Computed values

HfRhGa5 (P4/mmm, #123) by r2SCAN meta-GGA -> magnetic moment 0.00 μB per formula unit
RuCo4Cu4 (I4/mmm, #139) by GGA-PBEsol (remark: another spin order may be lower) -> magnetic moment 7.78 μB per formula unit
Zn4V2O9 (P2_1, #4) by r²SCAN+U -> magnetic moment 0.00 μB per formula unit
Bi6O8S (R-3, #148) by HSE06 hybrid DFT -> magnetic moment 0.00 μB per formula unit